Calculated properties

With derived from HSE06 and from r²SCAN's bands fitted to HSE06's (with spin-orbit coupling), we obtain for ordered In0.5Ga1.5O3 in R-3 (temperature: 300, bands: hse06, carriers: electrons, doping: 19) a calculated E_gap with SO coupling of 3.90 eV. Measurements on In0.5Ga1.5O3 (alloy) find a band gap of 4.55 eV (PLD film).
With anisotropic Eliashberg theory in r²SCAN, we obtain for Y2SCl2 in R-3m a superconducting transition temperature from anisotropic Eliashberg theory in r2SCAN, including any correction for spin-orbit coupling of 4.2 K.
With r²SCAN, we obtain for the H–Sr complex (H_i–Sr_Hf) in ordered Hf0.5Zr0.5O2 in Pc (alloy with ordered site occupancy) a metastable (0/-) acceptor level above the valence band of 0.26 eV and a metastable (2-/3-) triple acceptor level above the valence band of 1.80 eV.
Calculations on Ag2Au3 in I4/mmm with r²SCAN yield a 11 component of the elastic stiffness tensor in Voigt notation of 172 GPa, a 12 component of the elastic stiffness tensor in Voigt notation of 104 GPa, a 13 component of the elastic stiffness tensor in Voigt notation of 123 GPa, a 33 component of the elastic stiffness tensor in Voigt notation of 154 GPa, a 44 component of the elastic stiffness tensor in Voigt notation of 37.1 GPa and a 66 component of the elastic stiffness tensor in Voigt notation of 16.1 GPa.
With r²SCAN, we obtain for CaCuAs in P63/mmc an electron eff. mass (ab plane) of 0.87 mₑ and a c-axis electron effective mass of 0.63 mₑ.
With r²SCAN, we obtain for Ag2In8Sn3 in C2/m a minimum silver–indium bond distance d_min of 2.77 angstrom and a minimum indium–tin bond distance d_min of 3.04 angstrom.
Calculations on MgV2O2F6 in C2 with HSE06 yield a calculated direct gap E_g^dir of 3.21 eV.
Calculations on AcCuCl4 in I41/a with r²SCAN+rVV10 yield a mean Cu Bader volume of 13.8 Å³, a mean Ac Bader volume of 23.3 Å³ and a mean Cl Bader volume of 28.5 Å³.